Computed values

Formula	Space group	Theory	Remark	Result
TiVCo	Cmcm, #63	r2SCAN	-	small-sphere absorption in water over the 400–700 nm range 9.6 μm²/μm³; small-sphere absorption in water over the 700–1350 nm range 3.9 μm²/μm³
W4Mo3	I4/mmm, #139	r2SCAN	-	worst-axis resistivity scaling figure of merit ρ0 × λ 8.93 ×10⁻¹⁶ Ω m²
RbSF5	Pnma, #62	r2SCAN	-	mean onsite force constant of the rubidium atoms 32 N/m; mean onsite force constant of the sulfur atoms 512 N/m; mean onsite force constant of the fluorine atoms 134 N/m
a-Ge20As7Te44Se29	-	r2SCAN	a learned potential made the glass	DC dielectric constant 15.690